Simulation summary

Crystal  Symmetry  Functional  Unit-cell volume (8 atoms) [Å³]
Au₂InAlS₂Se₂  P1, triclinic  GGA-PBEsol  185.0